Crystal & Space group & System & Theory & Remark & Result \\
\hline
YBi$_3$O$_6$ & #148 & - & r2SCAN & without LO-TO splitting & maximum zone-center phonon frequency (no LO-TO splitting) 623 cm⁻¹ \\
CoPd$_3$Zn$_4$ & #123 & - & r2SCAN & - & mean Bader charge on cobalt atoms -0.03 e; mean Bader charge on palladium atoms -0.48 e; mean Bader charge on zinc atoms 0.36 e \\
AgAuSn (110) & #216 & 11.3 Å thick film & PBEsol & - & work function φ 4.5 eV \\
Sr$_2$MnPbTe$_4$ & #10 & - & PET-OMat-S (machine-learned potential) & - & lowest optical phonon frequency at Γ (imaginary shown as negative) 33.26 cm⁻¹ \\